DFT results

When Hf5Si3(10-10)/SnTe(110) is calculated with r2SCAN+rVV10 (remark: this method failed a lab check: work of separation), the work of separation is 2.38 J/m².